DFT results

Q: What does r2SCAN with HSE06 band edges give for substitutional molybdenum on the vanadium site in calcium metavanadate (CaV2O6) (C2/m, #12) (remark: further charges may be stable)?
A: The zero-phonon energy for hole capture at a centre of charge 0 is 3.32 eV, the Franck–Condon relaxation energy on hole trapping by the 0 charge state is 0.48 eV, the average vibrational quantum for hole capture by a center of charge 0 is 92 meV and the Eem (radiative h⁺ capture, initial charge 0) is 2.85 eV.